compound, functional, remark, result
non-crystalline (SiO₂)₀.₅₈₃(MgO)₀.₃₇₅(Al₂O₃)₀.₀₄₂, r2SCAN+rVV10, a learned potential made the glass, Born effective charge averaged over Al atoms 2.66 e; Born effective charge averaged over Mg atoms 2.03 e; Born effective charge averaged over O atoms -1.68 e; Born effective charge averaged over Si atoms 3.10 e
non-crystalline (La₂O₃)₀.₄₂₂(Al₂O₃)₀.₁₉₈(ZrO₂)₀.₂₇₆(Sc₂O₃)₀.₁₀₃, r2SCAN+rVV10, a learned potential made the glass, Born effective charge averaged over Al atoms 2.76 e; Born effective charge averaged over La atoms 4.10 e; Born effective charge averaged over O atoms -2.44 e; Born effective charge averaged over Sc atoms 3.62 e; Born effective charge averaged over Zr atoms 4.83 e
amorphous Si56La30Ti14 oxide, r2SCAN+rVV10, a learned potential made the glass, Born effective charge averaged over La atoms 4.05 e; Born effective charge averaged over O atoms -1.98 e; Born effective charge averaged over Si atoms 3.37 e; Born effective charge averaged over Ti atoms 4.09 e
non-crystalline Ge₃₁Te₄₈Se₂₁ (at.%), r2SCAN+rVV10, a learned potential made the glass, Born effective charge averaged over Ge atoms 2.15 e; Born effective charge averaged over Se atoms -1.64 e; Born effective charge averaged over Te atoms -0.68 e
non-crystalline (TiO₂)₀.₈₃(ZrO₂)₀.₁₇, r2SCAN+rVV10, a learned potential made the glass, Born effective charge averaged over O atoms -2.68 e; Born effective charge averaged over Ti atoms 5.31 e; Born effective charge averaged over Zr atoms 5.63 e
non-crystalline (ZrO₂)₀.₅₂₃(TiO₂)₀.₃₁₄(Ta₂O₅)₀.₁₂₂(Lu₂O₃)₀.₀₄₁, r2SCAN+rVV10, a learned potential made the glass, Born effective charge averaged over Lu atoms 4.14 e; Born effective charge averaged over O atoms -2.58 e; Born effective charge averaged over Ta atoms 6.12 e; Born effective charge averaged over Ti atoms 4.94 e; Born effective charge averaged over Zr atoms 5.43 e
non-crystalline Si₀.₈₂La₀.₁₂Al₀.₀₆O₀.₈₀₁N₀.₇₃₉, r2SCAN+rVV10, a learned potential made the glass, Born effective charge averaged over Al atoms 2.76 e; Born effective charge averaged over La atoms 4.01 e; Born effective charge averaged over N atoms -2.32 e; Born effective charge averaged over O atoms -1.96 e; Born effective charge averaged over Si atoms 3.23 e
non-crystalline Si₀.₅₃Al₀.₄₇O₁.₂₄N₀.₃₅, r2SCAN+rVV10, a learned potential made the glass, Born effective charge averaged over Al atoms 2.77 e; Born effective charge averaged over N atoms -2.12 e; Born effective charge averaged over O atoms -1.81 e; Born effective charge averaged over Si atoms 3.19 e
non-crystalline (HfO₂)₀.₇₃₄(Al₂O₃)₀.₂₆₆, r2SCAN+rVV10, a learned potential made the glass, Born effective charge averaged over Al atoms 3.03 e; Born effective charge averaged over Hf atoms 4.84 e; Born effective charge averaged over O atoms -2.28 e
non-crystalline Sb₁₆S₈₄ (at.%), r2SCAN+rVV10, a learned potential made the glass, Born effective charge averaged over S atoms -0.50 e; Born effective charge averaged over Sb atoms 2.63 e
amorphous Ge26Se40Te34, r2SCAN+rVV10, a learned potential made the glass, Born effective charge averaged over Ge atoms 2.39 e; Born effective charge averaged over Se atoms -1.50 e; Born effective charge averaged over Te atoms -0.06 e
non-crystalline (Ta₂O₅)₀.₁₅₆(TeO₂)₀.₈₄₄, r2SCAN+rVV10, a learned potential made the glass, Born effective charge averaged over O atoms -2.33 e; Born effective charge averaged over Ta atoms 6.47 e; Born effective charge averaged over Te atoms 4.40 e
amorphous Ga41In31Ge15Sn13 oxide, r2SCAN+rVV10, a learned potential made the glass, Born effective charge averaged over Ga atoms 3.01 e; Born effective charge averaged over Ge atoms 3.56 e; Born effective charge averaged over In atoms 3.33 e; Born effective charge averaged over O atoms -2.03 e; Born effective charge averaged over Sn atoms 4.01 e
non-crystalline (HfO₂)₀.₅₄(TiO₂)₀.₂₄(ZrO₂)₀.₂₂, r2SCAN+rVV10, a learned potential made the glass, Born effective charge averaged over Hf atoms 5.15 e; Born effective charge averaged over O atoms -2.55 e; Born effective charge averaged over Ti atoms 4.84 e; Born effective charge averaged over Zr atoms 5.21 e
non-crystalline (Ta₂O₅)₀.₅₈₇(SiO₂)₀.₄₁₃, r2SCAN+rVV10, a learned potential made the glass, Born effective charge averaged over O atoms -2.25 e; Born effective charge averaged over Si atoms 3.88 e; Born effective charge averaged over Ta atoms 5.85 e